Simulation summary

AlGa2N3 (Cm, monoclinic) | PBEsol | conventional cell volume (24 atoms) 265.6 Å³
MoRh (P-6m2, hexagonal) | r2SCAN | conventional cell volume (2 atoms) 29.18 Å³
GaIn3PSb3 (Pm, monoclinic) | PET-OMat-S (machine-learned potential) | conventional cell volume 258.6 Å³ | number of formula units Z 1
wurtzite CdO | PBE | conventional cell volume (Z = 2) 68.83 Å³
AsScTe (Pnma, orthorhombic) | r²SCAN+rVV10 | conventional cell volume 266.4 Å³ | number of atoms in the cell 12
Cl2F4FeMn (P-421m, tetragonal) | r²SCAN+U | conventional cell volume (16 atoms) 243.2 Å³
SrPb2Br5Cl (Cm) | r²SCAN+rVV10 | conventional cell volume 601.4 Å³ | number of formula units Z 2
MgZn5Se4Te2 (P31m) | PBEsol | conventional cell volume (Z = 1) 297.7 Å³ | volume per atom 24.81 Å³